Computed values

With r2SCAN+rVV10, we obtain for monoclinic Ag₂CdGeTe₂Se₂ (C2, No. 5) an E_f of -0.25 eV per atom.
With PBEsol, we obtain for tetragonal LuTa₂Ge₂ (I4/mmm, No. 139) an E_f of -0.50 eV per atom.
With LDA, we obtain for rhombohedral MoI₆ (R3̄, No. 148) (under 8 GPa pressure) a N(E) within ~0.2 eV of EF of 0.565 states/eV per atom.
With r2SCAN with HSE06 band edges, we obtain for a vacant Al site in monoclinic CaAlTaO₅ (C2/c, No. 15) a (3-/2-) level relative to the valence band maximum of 1.96 eV and a (3-/2-) level's depth below the conduction band minimum of 3.58 eV.
With r2SCAN, we obtain for monoclinic Na₄WSe₄S (P2₁, No. 4) a ρ of 3.59 g cm⁻³, a decomposition energy ΔEd (compound minus competing phases) of 54 meV per atom and an E_coh of 3.49 eV per atom.
Calculations on triclinic Rb₄PbO₄ (P1̄, No. 2) (at T = 300 K) with r2SCAN yield a lattice thermal conductivity κL of an individual 100 nm crystallite along the a axis of 0.81 W/m·K, a lattice thermal conductivity κL of an individual 100 nm crystallite along the b axis of 0.66 W/m·K and a single-grain lattice thermal conductivity κl (c axis, 100 nm grain) of 0.70 W/m·K.
Calculations on monoclinic Sr₂CaF₇ (C2/m, No. 12) with r2SCAN yield a hole effective mass of 10 mₑ and a ΔE to next VB (same spin) of 0.04 eV.
With HSE06 + spin-orbit coupling, we obtain for electrons in Cu2ZnSnSe3S (P1) a 300 K Seebeck coefficient when doped to 1e+18 carriers per cubic centimeter of -225 μV K⁻¹, a 300 K Seebeck coefficient when doped to 1e+19 carriers per cubic centimeter of -80 μV K⁻¹ and a 300 K Seebeck coefficient when doped to 1e+20 carriers per cubic centimeter of -45 μV K⁻¹.